Simulation summary

Ag2ZnGa [Fmmm, no. 69] was studied in PET-MAD-S 1.6 (machine-learned potential), where its highest Γ-point phonon frequency of the simulation cell equals 178.1 cm^-1.
Within vdW-DF3-opt1, B2AsP [Cm] is found to have a highest Γ-point phonon frequency of the simulation cell of 761.8 cm^-1 and a mixing energy relative to BAs and BP in the P63mc structure of 16.42 meV per atom.